Ag₂CuBr₂Cl (Cmc2₁) by r2SCAN+rVV10 → Vzz at the Ag nucleus 7.21 ×10²¹ V/m², EFG asymmetry parameter η at the Ag site 0.26, Vzz at the Cu nucleus 4.81 ×10²¹ V/m², EFG asymmetry parameter η at the Cu site 0.69, magnitude of the Cu quadrupole coupling constant 25.6 MHz, highest Cu NQR frequency 13.8 MHz
SnSiP₃ (Pnma) by r²SCAN → Vzz at the Sn nucleus 5.65 ×10²¹ V/m², EFG asymmetry parameter η at the Sn site 0.57, Vzz at the Si nucleus 0.74 ×10²¹ V/m², EFG asymmetry parameter η at the Si site 0.06
BaLaAgSe₂S (Cmcm) by r2SCAN+rVV10 → Vzz at the Ag nucleus -1.85 ×10²¹ V/m², EFG asymmetry parameter η at the Ag site 0.61, Vzz at the Ba nucleus -2.09 ×10²¹ V/m², EFG asymmetry parameter η at the Ba site 0.08, magnitude of the Ba quadrupole coupling constant 11.9 MHz, highest Ba NQR frequency 5.97 MHz
V₄Ru₅Ge (P4/mmm) by r²SCAN → Vzz at the Ge nucleus -4.78 ×10²¹ V/m², EFG asymmetry parameter η at the Ge site 0.00, magnitude of the Ge quadrupole coupling constant 22.7 MHz, highest Ge NQR frequency 3.78 MHz